| formula | symmetry | system | method | remark | result |
|---|---|---|---|---|---|
| tetragonal SnZn$_2$Ru$_4$Ge | P4/mmm | - | r²SCAN | - | μ_0M_s 0.11 T; Fermi-level spin polarization -38 % |
| rhombohedral InBiS$_2$ | R$\bar{3}$m | - | HSE06 with spin–orbit coupling | - | intrinsic thermopower at 300 K with a scattering rate proportional to the density of states 0 μV K⁻¹; intrinsic thermopower at 900 K with a scattering rate proportional to the density of states 1 μV K⁻¹ |
| TiSi$_2$(111) (Fddd) deposited on tetragonal SnO$_2$(100), coincidence cell 2 | - | - | r²SCAN+rVV10 with HSE06 band edges | this method failed a lab check: a barrier's change between two metals on one substrate | Schottky barrier Φ$_n$ -0.268 eV; Schottky barrier Φ$_p$ 3.12 eV |
| rhombohedral Al$_4$GaN$_5$ | R3m | - | PBEsol | - | static relative permittivity 9 |
| cubic MnV$_6$Ge | Pm$\bar{3}$ | - | r²SCAN | - | total magnetic moment per atom 0.0 μB/atom |
| monoclinic In$_2$BF$_5$ | Cm | - | r²SCAN+rVV10 | - | elastic stiffness C44 10.5 GPa; elastic stiffness C55 8.4 GPa; elastic stiffness C66 9.7 GPa; elastic stiffness C15 0.3 GPa; elastic stiffness C25 -1.2 GPa; elastic stiffness C35 6.7 GPa |
| rhombohedral Rh$_3$Se$_8$ | R$\bar{3}$ | (11$\bar{2}$0) face, terminated by half a plane of RhSe$_2$ over Se | r²SCAN | - | mean in-plane tensile surface stress 0.7 N/m |
| monoclinic CH$_5$O$_3$P | P2$_1$/c | - | r²SCAN+rVV10 | - | hull distance 0.0 meV/atom; cohesive energy 4.24 eV per atom; theoretical density 1.73 g/cm3 |
| tetragonal PbNi$_2$Pt | I$\bar{4}$m2 | - | r²SCAN+rVV10 | doubtful: it includes the strain energy of another functional's geometry | formation energy 0.1 eV per atom |
| alpha-As$_2$Se$_3$ | - | - | r²SCAN+rVV10 | - | average Bader volume of As 21.4 Å3; average Bader volume of Se 29.4 Å3 |
| orthorhombic ZnCu$_2$GeSe$_2$S$_2$ | Pmn2$_1$ | - | r²SCAN | - | CBM effective mass 0.15 mₑ |
| cubic Cr$_4$NiCuSe$_8$ | F$\bar{4}$3m | (100) face, terminated by Cr$_2$Se$_4$ over Ni | r²SCAN | - | work function φ 5.5 eV |
| LuCrO4 | I4122 | - | r²SCAN+U | - | conduction-band effective mass parallel to the ab plane 5.2 mₑ; electron effective mass along the c axis 2.6 mₑ |
| orthorhombic SnSiO$_4$ | Cmmm | Ti$_{\mathrm{Sn}}$, 1/4 substitution | HSE06 | - | calculated largest energy gap near the Fermi level 3.955 eV; calculated HOMO-LUMO gap 3.955 eV |
| monoclinic IrTi$_4$Hf | C2/m | - | r²SCAN | - | average Bader volume of Hf 17.9 Å3; average Bader volume of Ti 13.9 Å3; average Bader volume of Ir 29.3 Å3 |
| orthorhombic CuPtF$_4$ | Immm | uniaxially strained by -1.5% along [100] | r²SCAN+D3(BJ) | - | total magnetic moment per atom 0.1 μB/atom |